Simulation summary

lanthanum silver sulfide (La₄AgS₇) (C2/m), (010) in-plane biaxial strain of +1.2%; DFT (r2SCAN); maximum distance from La to its first-shell neighbors 3.582 Å; strain component in the direction normal to (010) -0.957 %